Simulation summary

CuNi4Se8 (space group F-43m) by r2SCAN → stiffness coefficient c11 91.4 GPa, stiffness coefficient c12 50.1 GPa, stiffness coefficient c44 28.1 GPa
Sr₃Au₃In₈ (space group C2/m) by r2SCAN → stiffness coefficient c46 -4.1 GPa
cubic Sr₂MgMoO₆ by r2SCAN → stiffness coefficient c11 260 GPa, stiffness coefficient c12 86.0 GPa, stiffness coefficient c44 94.0 GPa
CaMnF6 (space group R-3) by r2SCAN+U → stiffness coefficient c11 34.1 GPa, stiffness coefficient c12 -8.5 GPa, stiffness coefficient c13 15.1 GPa, stiffness coefficient c33 53.9 GPa, stiffness coefficient c44 34.6 GPa, stiffness coefficient c14 -16.6 GPa
Y₂HfNiCu₂Al₃ (space group Amm2) by r2SCAN → stiffness coefficient c11 128 GPa, stiffness coefficient c12 95.3 GPa, stiffness coefficient c13 85.0 GPa, stiffness coefficient c22 153 GPa, stiffness coefficient c23 58.8 GPa, stiffness coefficient c33 169 GPa
Dy2Fe2Si2C (space group C2/m) by r2SCAN → stiffness coefficient c11 220 GPa, stiffness coefficient c12 45.1 GPa, stiffness coefficient c13 37.3 GPa, stiffness coefficient c22 242 GPa, stiffness coefficient c23 88.5 GPa, stiffness coefficient c33 196 GPa
C₂₂H₃₀N₂O₁₂ (space group P1̄) by r2SCAN+rVV10 → stiffness coefficient c11 26.2 GPa, stiffness coefficient c12 15.6 GPa, stiffness coefficient c13 18.3 GPa, stiffness coefficient c22 44.6 GPa, stiffness coefficient c23 11.0 GPa, stiffness coefficient c33 56.6 GPa
Ir₃Ga₇ (space group Im3̄m) by r2SCAN → stiffness coefficient c11 208 GPa, stiffness coefficient c12 95.3 GPa, stiffness coefficient c44 37.7 GPa
Zr2AsSe6 (space group C2/m) by r2SCAN+rVV10 → stiffness coefficient c46 15.5 GPa
SrHfN2 (space group P4/nmm) by r2SCAN → stiffness coefficient c11 165 GPa, stiffness coefficient c12 135 GPa, stiffness coefficient c13 81.3 GPa, stiffness coefficient c33 177 GPa, stiffness coefficient c44 52.9 GPa, stiffness coefficient c66 109 GPa
CaPd₄Ag (space group F4̄3m) by r2SCAN → stiffness coefficient c11 168 GPa, stiffness coefficient c12 96.5 GPa, stiffness coefficient c44 55.5 GPa
DyCuAl (space group P6̄2m) by r2SCAN → stiffness coefficient c11 138 GPa, stiffness coefficient c12 54.6 GPa, stiffness coefficient c13 75.5 GPa, stiffness coefficient c33 121 GPa, stiffness coefficient c44 66.5 GPa